According to r2SCAN+U, Co3Mn5O12 (space group R3) has a cell volume V (hexagonal axes) of 592.2 Å³ and a number of atoms in the cell of 60.
According to r2SCAN+rVV10, KB5O7(OH)2·H2O (space group P2_1/c) has a cell volume V (Z = 4) of 776.8 Å³.
At the GGA-PBEsol level, LiSrMgSiN3 (space group C2/m) shows a cell volume V (28 atoms) of 344.2 Å³.
According to GGA-PBEsol, Cr3Si4 (space group I4/mmm) has a cell volume V (14 atoms) of 161.8 Å³ and a volume per atom of 11.56 Å³.
At the rVV10 level, SrAgZnGa2 (space group I-4m2) shows a cell volume V of 221.2 Å³, a number of atoms in the cell of 10 and a volume per atom of 22.12 Å³.
At the r2SCAN+rVV10 level, Au2HfS3 (space group P-3m1) shows a cell volume V of 545.0 Å³ and a number of atoms in the cell of 24.
At the GGA-PBE level, Nb3VO6 (space group R-3) shows a cell volume V (hexagonal axes) of 779.4 Å³ and a number of atoms in the cell of 60.
At the MACE-MPA-0 (machine-learned potential) level, Pb2PtSeS2 (space group C2/c) shows a cell volume V of 588.8 Å³, a number of atoms in the cell of 24 and a volume per atom of 24.53 Å³.
According to r²SCAN, NiPt7N16 (space group R-3) has a cell volume V (hexagonal axes, 72 atoms) of 659.5 Å³ and a volume per atom of 9.160 Å³.
According to GGA-PBEsol, Ga2BNAs2 (space group Cm) has a cell volume V (12 atoms) of 187.3 Å³ and a volume per atom of 15.60 Å³.
According to PBE0+SOC, InAl4PAs4 (space group Imm2) has a cell volume V (20 atoms) of 467.5 Å³.
According to SCAN+rVV10, C2ClNO (space group P-1) has a cell volume V (Z = 2) of 163.0 Å³.
According to r²SCAN, HfVF6 (space group Fm-3m) has a cell volume V of 536.4 Å³ and a number of atoms in the cell of 32.
According to r2SCAN+rVV10, NbPt4S6Se4 (space group P3m1) has a cell volume V of 303.0 Å³ and a number of atoms in the cell of 15.
At the vdW-DF3-opt1 level, LaAg2AlIn (space group P4/mmm) shows a cell volume V of 225.4 Å³ and a number of atoms in the cell of 10.
At the r2SCAN+rVV10 level, EuYO2(OH)2 (space group P2_1/m) shows a cell volume V (Z = 2) of 180.6 Å³.